DFT results

a-(Ta$_{2}$O$_{5}$)$_{0.818}$(PbO)$_{0.182}$
functional: r2SCAN+rVV10
remark: a learned potential made the glass
vibrational entropy S$_{vib}$ at 300 K: 2.59 k_B per atom
zero point energy E$_{ZP}$: 69.6 meV per atom

a-(ZrO$_{2}$)$_{0.953}$(Y$_{2}$O$_{3}$)$_{0.047}$
functional: r2SCAN+rVV10
remark: a learned potential made the glass
vibrational entropy S$_{vib}$ at 300 K: 2.26 k_B per atom
zero point energy E$_{ZP}$: 67.7 meV per atom

a-(SiO$_{2}$)$_{0.74}$(La$_{2}$O$_{3}$)$_{0.105}$(TiO$_{2}$)$_{0.155}$
functional: r2SCAN+rVV10
remark: a learned potential made the glass
vibrational entropy S$_{vib}$ at 300 K: 2.02 k_B per atom
zero point energy E$_{ZP}$: 91.5 meV per atom

a-(In$_{2}$O$_{3}$)$_{0.25}$(ZnO)$_{0.462}$(ZrO$_{2}$)$_{0.287}$
functional: r2SCAN+rVV10
remark: a learned potential made the glass
vibrational entropy S$_{vib}$ at 300 K: 2.68 k_B per atom
zero point energy E$_{ZP}$: 60.5 meV per atom

amorphous Si50B26Al24 oxide
functional: r2SCAN+rVV10
remark: a learned potential made the glass
vibrational entropy S$_{vib}$ at 300 K: 1.66 k_B per atom
zero point energy E$_{ZP}$: 108 meV per atom

amorphous B47Al33Si20 oxide
functional: r2SCAN+rVV10
remark: a learned potential made the glass
vibrational entropy S$_{vib}$ at 300 K: 1.61 k_B per atom
zero point energy E$_{ZP}$: 112 meV per atom

amorphous Si64P20B9Al7 oxide
functional: r2SCAN+rVV10
remark: a learned potential made the glass
vibrational entropy S$_{vib}$ at 300 K: 1.71 k_B per atom
zero point energy E$_{ZP}$: 107 meV per atom

a-Hf$_{0.5}$La$_{0.39}$Si$_{0.11}$O$_{0.775}$N$_{0.687}$
functional: r2SCAN+rVV10
remark: a learned potential made the glass
vibrational entropy S$_{vib}$ at 300 K: 2.69 k_B per atom
zero point energy E$_{ZP}$: 64.7 meV per atom

amorphous As31Te50Se19
functional: r2SCAN+rVV10
remark: a learned potential made the glass
vibrational entropy S$_{vib}$ at 300 K: 5.62 k_B per atom
zero point energy E$_{ZP}$: 21.1 meV per atom

a-(Ta$_{2}$O$_{5}$)$_{0.504}$(HfO$_{2}$)$_{0.496}$
functional: r2SCAN+rVV10
remark: a learned potential made the glass
vibrational entropy S$_{vib}$ at 300 K: 2.44 k_B per atom
zero point energy E$_{ZP}$: 70.7 meV per atom

a-Si$_{88}$C$_{7}$H$_{5}$ (at.%, 2.243 g/cc)
functional: r2SCAN+rVV10
remark: a learned potential made the glass
vibrational entropy S$_{vib}$ at 300 K: 2.29 k_B per atom
zero point energy E$_{ZP}$: 71.9 meV per atom

a-(SnO$_{2}$)$_{0.407}$(Ga$_{2}$O$_{3}$)$_{0.198}$(ZnO)$_{0.395}$
functional: r2SCAN+rVV10
remark: a learned potential made the glass
vibrational entropy S$_{vib}$ at 300 K: 2.48 k_B per atom
zero point energy E$_{ZP}$: 66.4 meV per atom

Ni$_{76}$Cu$_{11}$Si$_{13}$ metallic glass
functional: DFT-r2SCAN
remark: a learned potential made the glass; some cells are partly ordered
vibrational entropy S$_{vib}$ at 300 K: 3.48 k_B per atom
zero point energy E$_{ZP}$: 39.1 meV per atom

Cu$_{64}$Y$_{23}$Ti$_{13}$ metallic glass
functional: DFT-r2SCAN
remark: a learned potential made the glass
vibrational entropy S$_{vib}$ at 300 K: 4.52 k_B per atom
zero point energy E$_{ZP}$: 26.8 meV per atom

a-Si$_{17}$B$_{37}$N$_{31}$H$_{15}$ (at.%, 2.636 g/cc)
functional: r2SCAN+rVV10
remark: a learned potential made the glass
vibrational entropy S$_{vib}$ at 300 K: 0.945 k_B per atom
zero point energy E$_{ZP}$: 145 meV per atom

a-Ge$_{16}$Te$_{42}$Se$_{29}$S$_{13}$
functional: r2SCAN+rVV10
remark: a learned potential made the glass
vibrational entropy S$_{vib}$ at 300 K: 5.26 k_B per atom
zero point energy E$_{ZP}$: 25.5 meV per atom

a-Sn$_{13}$As$_{16}$Se$_{71}$
functional: r2SCAN+rVV10
remark: a learned potential made the glass
vibrational entropy S$_{vib}$ at 300 K: 5.16 k_B per atom
zero point energy E$_{ZP}$: 24.9 meV per atom

a-(SnO$_{2}$)$_{0.71}$(Ga$_{2}$O$_{3}$)$_{0.187}$(Al$_{2}$O$_{3}$)$_{0.103}$
functional: r2SCAN+rVV10
remark: a learned potential made the glass
vibrational entropy S$_{vib}$ at 300 K: 2.21 k_B per atom
zero point energy E$_{ZP}$: 72.8 meV per atom

amorphous Ge46In6Se48
functional: r2SCAN+rVV10
remark: a learned potential made the glass
vibrational entropy S$_{vib}$ at 300 K: 4.82 k_B per atom
zero point energy E$_{ZP}$: 26.2 meV per atom

amorphous Si95H5 at 2.243 g/cm³
functional: r2SCAN+rVV10
remark: a learned potential made the glass
vibrational entropy S$_{vib}$ at 300 K: 2.43 k_B per atom
zero point energy E$_{ZP}$: 64.9 meV per atom

a-Si$_{0.7}$Al$_{0.3}$O$_{1.105}$N$_{0.497}$
functional: r2SCAN+rVV10
remark: a learned potential made the glass
vibrational entropy S$_{vib}$ at 300 K: 1.48 k_B per atom
zero point energy E$_{ZP}$: 103 meV per atom

a-(Ta$_{2}$O$_{5}$)$_{0.391}$(HfO$_{2}$)$_{0.438}$(Al$_{2}$O$_{3}$)$_{0.172}$
functional: r2SCAN+rVV10
remark: a learned potential made the glass
vibrational entropy S$_{vib}$ at 300 K: 2.29 k_B per atom
zero point energy E$_{ZP}$: 74.4 meV per atom

a-Si$_{0.84}$Zr$_{0.16}$O$_{1.24}$N$_{0.507}$
functional: r2SCAN+rVV10
remark: a learned potential made the glass
vibrational entropy S$_{vib}$ at 300 K: 1.64 k_B per atom
zero point energy E$_{ZP}$: 101 meV per atom

a-Si$_{31}$As$_{24}$Se$_{45}$
functional: r2SCAN+rVV10
remark: a learned potential made the glass
vibrational entropy S$_{vib}$ at 300 K: 4.05 k_B per atom
zero point energy E$_{ZP}$: 38.8 meV per atom

a-(SiO$_{2}$)$_{0.974}$(B$_{2}$O$_{3}$)$_{0.026}$
functional: r2SCAN+rVV10
remark: a learned potential made the glass
vibrational entropy S$_{vib}$ at 300 K: 1.66 k_B per atom
zero point energy E$_{ZP}$: 106 meV per atom

amorphous Sn54Zn31Zr8In7 oxide
functional: r2SCAN+rVV10
remark: a learned potential made the glass
vibrational entropy S$_{vib}$ at 300 K: 2.50 k_B per atom
zero point energy E$_{ZP}$: 65.2 meV per atom

amorphous Ge50S27Te23
functional: r2SCAN+rVV10
remark: a learned potential made the glass
vibrational entropy S$_{vib}$ at 300 K: 4.67 k_B per atom
zero point energy E$_{ZP}$: 28.9 meV per atom

amorphous Si₁₃.₁Y₁₂Hf₁₀.₂O₆₄.₇
functional: r2SCAN+rVV10
remark: a learned potential made the glass
vibrational entropy S$_{vib}$ at 300 K: 2.24 k_B per atom
zero point energy E$_{ZP}$: 79.0 meV per atom

amorphous Si61Y39 oxynitride with 57% N
functional: r2SCAN+rVV10
remark: a learned potential made the glass
vibrational entropy S$_{vib}$ at 300 K: 1.83 k_B per atom
zero point energy E$_{ZP}$: 91.0 meV per atom

amorphous La29Hf26Al24Zr21 oxynitride with 6% N
functional: r2SCAN+rVV10
remark: a learned potential made the glass
vibrational entropy S$_{vib}$ at 300 K: 2.43 k_B per atom
zero point energy E$_{ZP}$: 67.7 meV per atom

a-Si$_{93}$N$_{7}$ (at.%, 2.336 g/cc)
functional: r2SCAN+rVV10
remark: a learned potential made the glass
vibrational entropy S$_{vib}$ at 300 K: 2.37 k_B per atom
zero point energy E$_{ZP}$: 63.0 meV per atom

amorphous Si51H49 at 1.760 g/cm³
functional: r2SCAN+rVV10
remark: a learned potential made the glass
vibrational entropy S$_{vib}$ at 300 K: 1.71 k_B per atom
zero point energy E$_{ZP}$: 134 meV per atom